DFT results

Gd4Sb3 in I-43d by r²SCAN+rVV10 → field gradient Vzz (Gd) -0.17 ×10²¹ V/m², field gradient's asymmetry (Gd) 0.00, quadrupole coupling size (Gd) 5.10 MHz, highest NQR line (Gd) 2.55 MHz, field gradient Vzz (Sb) 6.72 ×10²¹ V/m², field gradient's asymmetry (Sb) 0.00
Ca2SnO4 (calcium orthostannate) in Pbam, electrons in the conduction band by HSE06 with spin–orbit coupling → Seebeck coefficient at 300 K (doping 1e+18 per cm³) -371 μV/K, Seebeck coefficient at 300 K (doping 1e+19 per cm³) -183 μV/K, Seebeck coefficient at 300 K (doping 1e+20 per cm³) -54 μV/K
Rb2MgAuAs in Cmcm by DFT (r2SCAN) → density 4.91 g/cm³, energy above competing phases 10 meV/atom, cohesive energy 2.51 eV/atom
LiCrW2O8 in C2/c, at 600 K by r²SCAN+U → lattice thermal conductivity within one 100 nm grain (a) 2.2 W/(m K), lattice thermal conductivity within one 100 nm grain (b) 1.8 W/(m K), lattice thermal conductivity within one 100 nm grain (c) 3.3 W/(m K)
La2Pt2SiAs in Imm2 by DFT (r2SCAN) → bulk modulus 111 GPa
Nb2IrCo in R-3m by DFT (r2SCAN) → formation energy -0.2 eV per atom
hafnon (hafnium silicate), fluorine on the oxygen site adjacent to lanthanum on the hafnium site by hybrid DFT (HSE06) → binding energy (positive if they attract) (Fermi level at the valence band's top) 0.07 eV, binding energy (positive if they attract) (Fermi level at mid-gap) 0.66 eV, binding energy (positive if they attract) (between neutral defects) 6.35 eV
Sn3TeSe8 in R-3m, fluorine on the selenium site, site multiplicity 18, Wyckoff letter h, frac. coords 0.16 0.84 0.08 by hybrid DFT (HSE06) → transition level above valence band (+1/0) 0.29 eV, transition level below conduction band (+1/0) 0.01 eV
Sc5Pd6Cu in Immm by DFT (r2SCAN) → unscreened plasma energy of free electrons 4.90 eV, least unscreened plasma energy over polarisations 4.81 eV, lowest plasmon 10.60 eV, plasmonic quality −ε1/ε2 at 633 nm 0.48, sunlight absorbed by an opaque piece 37 %, daylight through a 10 nm film 49 %
Yb2CuGe6 in C2/m by DFT (r2SCAN) → resistivity times mean free path along worst axis 39.8 ×10⁻¹⁶ Ω m²
WPt3 in P4/mmm, keeping the WNi3 lattice by PBEsol+SOC → density of states within about 0.2 eV of the Fermi level 0.547 states/eV per atom
NbPt9Zn2 in P4/mmm by DFT (r2SCAN) → nearest neighbours (Pt–Zn) 2.71 Å, nearest neighbours (Pt–Pt) 2.76 Å, nearest neighbours (Nb–Pt) 2.77 Å
BaRh3Ge6 in Cmcm by DFT (r2SCAN) → states at the Fermi level 0.34 per eV per atom
Lu2Ge2O7 in P41212, electrons by HSE06 with spin–orbit coupling → Seebeck coefficient at 600 K (doping 1e+18 per cm³) -469 μV/K, Seebeck coefficient at 600 K (doping 1e+19 per cm³) -274 μV/K, Seebeck coefficient at 600 K (doping 1e+20 per cm³) -108 μV/K
VRuRhGa in P4mm by DFT (r2SCAN) → site moments (V) 1.00 μB, site moments (Ru) -0.12 μB, site moments (Rh) 0.17 μB
Na4U3S8 in R-3m by hybrid DFT (HSE06) → theoretical least direct gap 2.32 eV
DyPt2Ge2 in I4/mmm by DFT (r2SCAN) → interband ε2 (0.5 eV) 43, interband ε2 (0.75 eV) 39, interband ε2 (1 eV) 28, interband ε2 (1.25 eV) 21, interband ε2 (1.5 eV) 15, interband ε2 (2 eV) 9.2
α-rhombohedral boron, uniaxially strained by -0.75% along [11-20] by DFT (PBEsol) → lowest optical phonon at the zone centre (negative if imaginary) 488.9 cm⁻¹, mean lattice thermal conductivity at 300 K 117.8 W/(m K), lattice thermal conductivity across the c axis at 300 K 93.54 W/(m K), lattice thermal conductivity along the c axis at 300 K 166.2 W/(m K), mean lattice thermal conductivity at 300 K with a single isotope of each element 137.0 W/(m K); vs experimental value: unstrained B (rhombohedral, R-3m): thermal conductivity 27 W/(m K) (298 K); unstrained B (β, R-3m): thermal conductivity 0.27 W/(cm K) (single crystal, 290 K, averaged over crystal directions); unstrained B (β-B, R-3m): thermal conductivity 27 W/(m K)
scacchite (MnCl2) in R-3m by r²SCAN+U+rVV10 → magnetic moment 0.0 μB per atom
CsK2VCl6 in R3 by r²SCAN+U+rVV10 → theoretical band gap 1.7 eV
EuCu2Sn2 in C2/m by DFT (r2SCAN) → formation energy -0.4 eV per atom
RbKMnF4 in I4mm by r²SCAN+U shifted to the HSE06 gap → refractive index at long wavelengths 1.45, electronic permittivity 2.11, refractive index at 589 nm 1.46, birefringence at long wavelengths 0.001, birefringence at 589 nm 0.002, Abbe number 80
Ba2Nb15O32 in R-3 by hybrid DFT (HSE06) → sizes of the largest moments within atomic spheres (Nb) 0.28 μB
V3GaC in Cmcm by DFT (r2SCAN) → formation energy -0.5 eV per atom
Zn3Ge3N4 in P2 by DFT (r2SCAN) → density 5.97 g/cm³, cohesive energy 3.72 eV/atom, states at Fermi level 0.041 per eV per atom
YC2 (yttrium dicarbide) in C2/m by DFT (r2SCAN) (remark: metallic, and in good metals electrons carry most of the heat) → bulk over shear modulus 2.08, longitudinal sound speed 6.46 km/s, transverse sound speed 3.50 km/s, mean sound speed 3.90 km/s, Debye temperature 492 K, minimum lattice thermal conductivity 1.3 W/(m K)
CsCoCl3·2H2O in Pcca by r²SCAN+U → energy above hull 0.0 meV/atom, density 3.04 g/cm³
Cs3MoSe3 in C2/m by hybrid DFT (HSE06) → theoretical least direct gap 1.76 eV, theoretical band gap with spin-orbit coupling 1.64 eV
NiRh4Si2 in R-3m, double counting: fixed, kelvin: 600 by r²SCAN+DMFT at 600 K with a fixed double counting, paramagnetic → paramagnet's gap by DMFT 0.0 eV, mass enhancement by DMFT 1.46
LaMg2Ag2Sn2 in R-3m by DFT (r2SCAN) → electrons per atom (filled shells, Sn 5s) 1.5, band centre from the Fermi level (filled shells, Sn 5s) -7.63 eV, electrons per atom (filled shells, Sn 5p) 3.5, band centre from the Fermi level (filled shells, Sn 5p) -2.46 eV
PdSeO4 in C2/c by DFT (r2SCAN) → mean on site force constant (Pd) 330 N/m, mean on site force constant (Se) 818 N/m, mean on site force constant (O) 257 N/m
NiLi2Mn2O6 in R3 by TM (remark: doubtful: it includes the strain energy of another functional's geometry) → formation energy -1.8 eV per atom